{"formula": "hexagonal V₃Zn₄", "sg": "P6/mmm", "xc": "vdW-DF-cx", "volume [Å³ per atom]": 14}
{"formula": "Fe3Pd8", "sg": "C2/m", "xc": "r2SCAN", "volume [Å³ per atom]": 14}
{"formula": "monoclinic Cd₂Sn₂PAs₃", "sg": "C2", "xc": "WC", "volume [Å³ per atom]": 28}
{"formula": "monoclinic Ag₃Cu₂", "sg": "C2/m", "xc": "PBEsol", "volume [Å³ per atom]": 15}
{"formula": "spinel Ge₃N₄", "xc": "PET-OMat-S (machine-learned potential)", "volume [Å³ per atom]": 10}
{"formula": "Gd₀.₂₅In₁.₇₅O₃", "sg": "Ia3̄", "case": "chemically disordered alloy", "xc": "r2SCAN", "volume [Å³ per atom]": 13}
{"formula": "CsBeSb", "sg": "P-6m2", "xc": "PBEsol", "volume [Å³ per atom]": 31}
{"formula": "trigonal NbSn₃S₈", "sg": "P3̄m1", "case": "at p = 0.5 GPa", "xc": "rVV10", "volume [Å³ per atom]": 23}
{"formula": "triclinic WTiZrSnS₈", "sg": "P1̄", "xc": "HSE06", "volume [Å³ per atom]": 22}
{"formula": "tetragonal Ti₂MoNi", "sg": "P4/mmm", "xc": "PBEsol", "volume [Å³ per atom]": 14}
{"formula": "RbK3In2I6", "sg": "C2/m", "xc": "r²SCAN+rVV10", "volume [Å³ per atom]": 43}
{"formula": "Sc2In2O", "sg": "R-3m", "xc": "optPBE-vdW", "volume [Å³ per atom]": 19}
{"formula": "SrPbSeS", "sg": "P4/mmm", "xc": "r²SCAN+rVV10", "volume [Å³ per atom]": 28}
{"formula": "trigonal KSc₂Br₆", "sg": "P3̄1m", "xc": "r2SCAN", "volume [Å³ per atom]": 34}
{"formula": "trigonal BaTa₂O₆", "sg": "P3̄1m", "case": "+0.8% (0001) biaxial strain", "xc": "r2SCAN", "volume [Å³ per atom]": 16}
{"formula": "monoclinic Sn₃S₂Cl₂", "sg": "C2/m", "xc": "optB86b-vdW", "volume [Å³ per atom]": 27}
{"formula": "monoclinic Ga(SO₄)F", "sg": "C2/c", "xc": "r2SCAN", "volume [Å³ per atom]": 11}
{"formula": "cubic Cs₂Mg₂(SO₄)₃", "sg": "P2₁3", "xc": "HSE06", "volume [Å³ per atom]": 14}
{"formula": "PtPdPb", "sg": "C2/m", "xc": "r²SCAN+SOC", "volume [Å³ per atom]": 18}
{"formula": "trigonal RbKAu₂Te₂", "sg": "P3̄m1", "xc": "r²SCAN+rVV10", "volume [Å³ per atom]": 32}
{"formula": "trigonal CdMg₃SeTe₃", "sg": "P3m1", "xc": "PET-MAD-S 1.6 (machine-learned potential)", "volume [Å³ per atom]": 32}
{"formula": "WCuAl4", "sg": "P4/mmm", "xc": "EAM (force field)", "remark": "doubtful: it relaxed to a cell whose proportions differ from the given one's by over 8%", "volume [Å³ per atom]": 19}
{"formula": "orthorhombic TiTaW₁₄", "sg": "Cmmm", "xc": "r2SCAN", "volume [Å³ per atom]": 16}
{"formula": "tetragonal VFe₂Ni₉", "sg": "P4/mmm", "xc": "r2SCAN", "volume [Å³ per atom]": 11}